Simulation summary

Calculations on tetragonal LaHf2Ga2 (I4/mmm) with AM05 yield a unit cell volume of 225.6 Å³, a number of formula units Z of 2 and a volume per atom of 22.56 Å³.

Calculations on RhCuSn (P63/mmc) with r2SCAN yield a unit cell volume of 90.90 Å³ and a number of atoms in the cell of 6.

With r2SCAN+U, we obtain for triclinic Sr2CoMoO6 (P-1) a unit cell volume of 123.8 Å³ and a number of formula units Z of 1.

Calculations on MgFe2As2 (P42/nmc) with r2SCAN yield a unit cell volume of 199.2 Å³, a number of formula units Z of 2 and a volume per atom of 19.92 Å³.

With r2SCAN, we obtain for GdScPt2 (Pnma) a unit cell volume (16 atoms) of 331.5 Å³.

With PBEsol, we obtain for monoclinic Au2GeO3 (Cc) a unit cell volume (Z = 4) of 360.0 Å³ and a volume per atom of 15.00 Å³.

With SevenNet-l3i5 (machine-learned potential), we obtain for tetragonal Fe2CoPd9 (P4/mmm) a unit cell volume (12 atoms) of 177.5 Å³.

Calculations on tetragonal Rh2ZnIn (P4/mmm) with r2SCAN+SOC yield a unit cell volume (Z = 1) of 59.40 Å³ and a volume per atom of 14.85 Å³.

With r2SCAN, we obtain for tetragonal Rb3MnCl5 (I4/mcm) a unit cell volume (Z = 4) of 1120 Å³ and a volume per atom of 31.12 Å³.

With GFN1-xTB (tight binding), we obtain for hexagonal WS3 (P6/mmm) a unit cell volume (Z = 3) of 331.6 Å³ and a volume per atom of 27.64 Å³.

Calculations on rhombohedral Nb3Mo3PtAl (R3) with BEEF-vdW yield a unit cell volume (hexagonal axes) of 397.1 Å³, a number of formula units Z of 3 and a volume per atom of 16.55 Å³.

Calculations on tetragonal WPt5 (P4/mmm) with EAM (force field) yield a unit cell volume (Z = 1) of 92.77 Å³.

Calculations on cubic Nb3Pd (Pm-3n) with HSE06 yield a unit cell volume of 137.2 Å³ and a number of atoms in the cell of 8.

With MACE-MPA-0 (machine-learned potential), we obtain for orthorhombic NaAgO2 (Pmmm) a unit cell volume of 53.91 Å³, a number of formula units Z of 1 and a volume per atom of 13.48 Å³.

With MACE-MPA-0 (machine-learned potential), we obtain for orthorhombic ZrHfNiSi3 (Amm2) a unit cell volume of 192.9 Å³ and a number of atoms in the cell of 12.

With PET-MAD-S 1.6 (machine-learned potential), we obtain for Sc7Ge2Te2 (Imm2) a unit cell volume of 491.9 Å³ and a number of formula units Z of 2.